Pb₃Pt₂RhCe₂Ca in Amm2, No. 38 by r²SCAN → worst-axis ρ_0λ 88.0 ×10⁻¹⁶ Ω m²
Al₃Mo₂Y₄C₃ in C2/c, No. 15 by r²SCAN → worst-axis ρ_0λ 54.2 ×10⁻¹⁶ Ω m²
Mg5Ni2Ga12 in Cmmm by r²SCAN → worst-axis ρ_0λ 18.9 ×10⁻¹⁶ Ω m²
AlNi₅Y₁₂ in Immm, No. 71 by r²SCAN → worst-axis ρ_0λ 34.9 ×10⁻¹⁶ Ω m²
Sc2Ir5GaSi2 in P4/mbm by r²SCAN → worst-axis ρ_0λ 72.4 ×10⁻¹⁶ Ω m²
CdMg₃Sr₂ in R3̄m, No. 166 by r²SCAN → worst-axis ρ_0λ 15.3 ×10⁻¹⁶ Ω m²
CuCoLa₂C in P4/mmm, No. 123 by r²SCAN → worst-axis ρ_0λ 29.7 ×10⁻¹⁶ Ω m²
PdZr₂Sc in I4/mmm, No. 139 by r²SCAN → worst-axis ρ_0λ 21.2 ×10⁻¹⁶ Ω m²
Cr₂P₃ in C2/m, No. 12 by r²SCAN → worst-axis ρ_0λ 99.5 ×10⁻¹⁶ Ω m²
Pd₆Ba₂SbAs in R3̄m, No. 166 by r²SCAN → worst-axis ρ_0λ 36.2 ×10⁻¹⁶ Ω m²
TlSr₂Na₂ in I4/mmm, No. 139 by r²SCAN → worst-axis ρ_0λ 21.4 ×10⁻¹⁶ Ω m²
AlAuAg in Cmcm, No. 63 by r²SCAN → worst-axis ρ_0λ 13.9 ×10⁻¹⁶ Ω m²